First-principles data

formula	space group	method	result
HfMnRu₂	P4/mmm	r²SCAN	lowest q = 0 optical phonon frequency ν_opt (minus sign if imaginary) 124.5 1/cm
ZrOsP	Pnma	r²SCAN	shear elastic modulus 124 GPa; E 317 GPa; Poisson's ratio 0.28; density 11.3 g/cm3; hydrostatic bulk modulus 241 GPa; elastic anisotropy index Aᵁ 0.09
YMg₂Pd	Cmcm	r²SCAN	number of interstitial electrons per formula unit 0.18
Ca₅Si₃C₃	R3̄	a learned potential, on a structure that the potential relaxed and DFT didn't	equilibrium volume V0 from ML force field relaxation only (no DFT relaxation) 23.44 Å^3/atom; MLIP formation energy (MLIP-relaxed structure, no DFT relaxation) 0.077 eV atom⁻¹; MLIP energy above competing phases (MLIP-relaxed structure, no DFT relaxation) 478 meV atom⁻¹
TiMnFe₄	F4̄3m	PBEsol+DMFT at 600 K with a fixed double counting	percentage of magnetic-ion-derived states at the poorer edge of the DMFT gap Eg, reported as 0 if Eg is zero or set by a wide band 0.00 %; mean persistent Mn moment (DMFT) 3.55 μ_B
La₂ScRh₄Si₃	P4̄m2	r²SCAN	average Bader charge of La 1.53 e; average Bader charge of Sc 1.46 e; average Bader charge of Rh -1.18 e; average Bader charge of Si 0.06 e
Pd₈ZnSi₂	C2/m	r²SCAN	R(450 nm) 52 %; R(550 nm) 55 %; R(633 nm) 56 %; R(650 nm) 56 %
IrIn₂Sn	Cmcm	r²SCAN	DOS at EF 0.33 per eV per atom